- cubic rubidium borohydride in F4̄3m: r2SCAN+D4 unit cell volume 327.8 Å³, number of atoms in the cell 24
- PbOsF₇ in P1̄: r2SCAN+rVV10 unit cell volume (18 atoms) 239.8 Å³
- AgBiS₂ (silver bismuth sulfide) in Pnma: r2SCAN+rVV10 volume of the conventional unit cell 393.0 Å³, number of formula units Z 4
- Pb₅ZrMn₄O₁₅ in Pmm2: PBE+U cell volume V (25 atoms) 330.2 Å³
- Li₃Tl₂Br₅ in C2/m: HSEsol volume of the unit cell (20 atoms) 535.8 Å³, volume per atom 26.79 Å³
- Ba₁₅MoP₄₈ in P1: r2SCAN+rVV10 unit cell volume 1579 Å³, number of atoms in the cell 64, volume per atom 24.67 Å³
- BaPt₃Ni₂ in P6/mmm: LDA volume of the unit cell 99.91 Å³, number of atoms in the cell 6, volume per atom 16.65 Å³
- AgH₄Te in C2/m: r2SCAN+rVV10 cell volume V (24 atoms) 374.9 Å³
- Ba₂MgS₃ in Pnma: HSEsol cell volume V (Z = 4) 642.0 Å³
- ZrSiS₄ in P2/m: LDA unit-cell volume 113.9 Å³, number of atoms in the cell 6, volume per atom 18.99 Å³
- Mg3Lu4Al in P4/mmm: GGA-PBEsol unit cell volume (Z = 1) 190.4 Å³
- Ca2TiO4 in I4/mmm: r²SCAN unit cell volume (14 atoms) 174.3 Å³, volume per atom 12.45 Å³
- As₄SeS in P1̄: rVV10 volume of the conventional unit cell 315.4 Å³, number of formula units Z 2
- Ti2MoAl3 in Cmmm: EAM (force field) unit cell volume 209.5 Å³, number of formula units Z 2
- LaY₃S₆ in P2₁/m: GGA-PBEsol conventional cell volume 463.4 Å³, number of formula units Z 2
- Ba₂Ca(O₂)₃ in C2/m: r2SCAN+rVV10 volume of the unit cell (18 atoms) 266.2 Å³
- Li₃GeTeSe₂ in P2₁/c: r2SCAN+rVV10 unit-cell volume (Z = 4) 624.7 Å³
- TiPt8 in I4/mmm: GGA-PBE cell volume V 278.8 Å³, number of formula units Z 2
- YPt₂ZnAl in I4̄m2: r²SCAN conventional cell volume (Z = 2) 182.2 Å³
- PdSeCl in P1̄: r2SCAN+rVV10 unit cell volume 132.2 Å³, number of atoms in the cell 6
- L21 FeCo₂Ga: r²SCAN unit cell volume (16 atoms) 182.1 Å³
- ScTe (scandium monotelluride) in Fm3̄m: GGA-PBEsol unit-cell volume (Z = 4) 195.1 Å³, volume per atom 24.39 Å³
- cubic vacancy-ordered double perovskite rubidium hexaiodotellurate: PET-MAD-S 1.6 (machine-learned potential) conventional cell volume 1613 Å³, number of atoms in the cell 36
- Pd₉Bi₂Sb in P4/mmm: r²SCAN cell volume 203.4 Å³, number of atoms in the cell 12
- MgAs2 in P21/m: GGA-PBEsol conventional cell volume 128.3 Å³, number of formula units Z 2, volume per atom 21.38 Å³
- Li12Ag12Cu10Te3I32 in P2: r2SCAN+rVV10 conventional cell volume 2253 Å³, number of atoms in the cell 69
- WRh in Pmma: r²SCAN cell volume V (Z = 2) 58.48 Å³
- ScAlN₂ in R3̄m: MACE-MPA-0 (machine-learned potential) unit-cell volume (hexagonal axes) 240.7 Å³, number of formula units Z 6, volume per atom 10.03 Å³
- HfZr2NbN4 in P-6m2: vdW-DF-cx unit cell volume 91.16 Å³, number of atoms in the cell 8
- CdGaPS in R3m: HSE unit cell volume (hexagonal axes) 271.6 Å³, number of atoms in the cell 12, volume per atom 22.63 Å³
- K2NaBP2 in C2/m: MACE-MPA-0 (machine-learned potential) unit-cell volume (24 atoms) 643.3 Å³
- C2H6Mg in P21/c: HSE06+D3(BJ) cell volume V 148.1 Å³, number of formula units Z 2, volume per atom 8.226 Å³